Q: What does r2SCAN0 give for the scandium gallium aluminum nitride Sc3GaAl2N6 (P1)?
A: The theoretical widest band gap in the vicinity of the Fermi level is 4.872 eV and the theoretical energy separation between the highest filled and lowest empty states is 4.872 eV.